First-principles data

| formula | space group | method | result |
|---|---|---|---|
| SrPb5Be24Hf6O42 | P31m | r2SCAN | unit cell volume (78 atoms) 733.2 Å³ |
| KLiBr2 | R-3m | r2SCAN+rVV10 | cell volume (hexagonal axes) 323.8 Å³; number of atoms in the cell 12; volume per atom 26.98 Å³ |
| AgMg2InTe4 | #31 | r2SCAN+rVV10 | unit cell volume 535.5 Å³; number of formula units Z 2; volume per atom 33.47 Å³ |
| ULa2O6 | P-3m1 | PBEsol | unit cell volume 127.6 Å³; number of atoms in the cell 9 |
| MgFe3Ge2O8 | #166 | r2SCAN+U | volume of the unit cell (hexagonal axes, 42 atoms) 443.1 Å³ |
| HfTiNbN3 | I4mm | MACE-MPA-0 (machine-learned potential) | volume of the unit cell (Z = 2) 130.7 Å³ |
| Rh8B | #63 | r2SCAN | unit cell volume 466.9 Å³; number of formula units Z 4; volume per atom 12.97 Å³ |
| PtNiAl3 | #156 | PBE | volume of the unit cell (5 atoms) 75.75 Å³ |
| SiO2 | #122 | r2SCAN | cell volume V (Z = 4) 179.2 Å³; volume per atom 14.93 Å³ |
| Li4Al8Nb3VN16 | P21 | r2SCAN | unit cell volume 713.0 Å³; number of atoms in the cell 64 |
| CaTiNbIr2 | I-4m2 | vdW-DF-C09 | cell volume V (Z = 2) 196.2 Å³ |
| ScMo7 | #229 | PBEsol | unit cell volume 249.3 Å³; number of atoms in the cell 16 |
| MoZnGa2 | #139 | r2SCAN | volume of the conventional unit cell 116.6 Å³; number of atoms in the cell 8; volume per atom 14.57 Å³ |
| Li2SnGeSe4 | #121 | PET-OMat-S (machine-learned potential) | unit-cell volume 384.3 Å³; number of formula units Z 2; volume per atom 24.02 Å³ |
| TiGeSe | #129 | LDA | unit cell volume (Z = 2) 96.80 Å³ |
| In5P2As2Sb | #119 | GFN1-xTB (tight binding) | volume of the unit cell 571.2 Å³; number of formula units Z 2; volume per atom 28.56 Å³ |
| SrBe4TcO7 | #186 | r2SCANh | conventional cell volume 230.9 Å³; number of formula units Z 2; volume per atom 8.880 Å³ |
| Mg2GeTe4 | #62 | r2SCAN | volume of the unit cell (Z = 4) 861.0 Å³; volume per atom 30.75 Å³ |
| CsIrS2 | #160 | PBEsol | cell volume V (hexagonal axes) 261.0 Å³; number of atoms in the cell 12 |
| Li6MnCl8 | #225 | PBE | conventional cell volume 1116 Å³; number of atoms in the cell 60 |
| Au3Ti7N5 | P3m1 | r2SCAN | volume of the conventional unit cell 181.6 Å³; number of atoms in the cell 15 |
| C10H10O4 | #2 | r2SCAN+rVV10 | cell volume 407.5 Å³; number of formula units Z 2; volume per atom 8.490 Å³ |
| Mg3NiPd2Sn3 | #119 | r2SCAN | conventional cell volume 361.6 Å³; number of formula units Z 2; volume per atom 20.09 Å³ |
| Zr4InSn7 | I-4m2 | r2SCAN | unit cell volume (24 atoms) 551.3 Å³; volume per atom 22.97 Å³ |